Simulation summary

amorphous Te-Sb-Se (37 at.% Sb and 9 at.% Se, balance Te) by r²SCAN+rVV10 (remark: a learned potential made the glass) => density 5.792 g/cc, E 21.046 GPa, average CN 2.653, average bond length d_avg 2.870 Å, formation energy per atom -0.025 eV atom⁻¹
K₂HgGeSe₄ [I-42m] by GGA-PBEsol => conduction-band effective mass 0.41 m_e
CoNi₅ [P-62m], +2% (0001) biaxial strain by GGA-PBEsol => strain perpendicular to the (0001) plane -1.367 %
Mn3Pd3Au2 [Pmmm] by r²SCAN => size of the spin moment per manganese atom with spin-orbit interaction included 4.19 Bohr magnetons, total spin magnetic moment with spin-orbit coupling 4.91 μB per formula unit
PaOBrCl [R3m] by HSE => maximum absolute local magnetic moment on Pa (atomic-sphere integration) 0.73 Bohr magnetons
La₃Ni₂Ru₂P₄ [P-3m1] by r²SCAN (remark: metallic, and in good metals electrons carry most of the heat) => ratio of bulk to shear moduli (K/G) 2.36, longitudinal sound velocity 5.38 km/s, transverse sound velocity 2.80 km/s, average acoustic velocity 3.13 km/s, Debye temperature T_D 350 K, minimum lattice contribution to the thermal conductivity 0.86 W/m-K
Hf2CBi [P63/mmc], (0001) surface by r²SCAN => workfunction 4.86 eV
MnNi₄Si [C2/m] by r²SCAN => N_3d(E_F) of Mn in states/(eV·Mn atom) 0.31, N_3d(E_F) of Ni in states/(eV·Ni atom) 0.49, N_3p(E_F) of Si in states/(eV·Si atom) 0.22
Na₂CeAcS₄ [P2/m] by r²SCAN+rVV10 => computed minimum direct band gap 0.93 eV, computed band-gap energy (incl. SOC) 0.89 eV
K3Cu2FeCl9 [P-3m1] by r²SCAN+U => nearest-neighbour Cu–Cl distance 2.37 Å, nearest-neighbour Fe–Cl distance 2.40 Å, nearest-neighbour K–Cl distance 3.37 Å
Fe₂Co [C2/m] by r²SCAN => formation enthalpy -0.13 eV atom⁻¹
BaAl4O7 [Pmn21] by r²SCAN => hull distance 38 meV/atom, cohesive energy E_c 6.31 eV atom⁻¹, density 3.66 g/cc
BaZn₃Ge₂ [C2/m] by r²SCAN => volume-normalised absorption cross-section of a small spherical particle in water over 400–700 nm 11 μm²/μm³, volume-normalised absorption cross-section of a small spherical particle in water over 700–1350 nm 4.4 μm²/μm³
SrB4O7 [Pmn21], (010) surface, ending in 2 O over 2 B and SrO by r²SCAN => surface relaxation Δz of the outer O atoms (relative to the slab center, outward positive) -0.10 Å
La₂Ni₄PtSb₃ [P-4m2] by r²SCAN => zz component of the La electric-field-gradient tensor in its principal axis system 0.82 ×10²¹ V/m², EFG asymmetry parameter η at the La site 0.20, absolute value of the nuclear quadrupole coupling constant of lanthanum 4.10 MHz, max. NQR freq. (La) 0.875 MHz
rutile GeO2 [P42/mnm], interstitial H next to interstitial H by HSE => pairing energy for (Hᵢ–Hᵢ)•• formed from Hᵢ• + Hᵢ• (> 0 is attractive) -0.26 eV
hexagonal YB₂(11-20)/rhombohedral RbLaO₂(10-14) junction by r²SCAN+rVV10 => shortest nearest-neighbor distance across the interface 2.23 Å, interfacial dipole 2.24 eV
Y₄HfC₉ [I4/mmm] by r²SCAN => computed energy band gap 0.00 eV
BaAl₂Te₄ [P4/nbm] by HSE => computed energy band gap 2.33 eV
RuBe₃(102) surface [Pmmn] by r²SCAN => workfunction 4.73 eV
cubic Ni₃B₇O₁₃I boracite by HSE => ε_inf 3.78, refractive index 1.94, birefringence 0.000, normal-incidence reflectance below the band gap 0.103, electronic polarizability 25.1 Å³ per formula unit
pyrochlore Sc₂Si₂O₇ [Fd-3m] by LDA (remark: doubtful: it includes the strain energy of another functional's geometry) => formation enthalpy -3.52 eV atom⁻¹
K₂CrO₄ [Pnma], pair of Cr_K and K_Cr antisite defects, charge: 0 by r²SCAN (remark: ends as another defect, in which an exchanged atom lies far from the site that it was given) => E_f (close antisite pair) 6.00 eV
C₁₃H₁₂N₂O [P-1] by r²SCAN+rVV10 shifted to the HSE06 gap => refractive index in the long-wavelength limit 1.83, ε_inf 3.35, real part of the complex refractive index at 589 nm 1.89, long-wavelength Δn 0.446, birefringence (λ = 589 nm) 0.519, constringence 18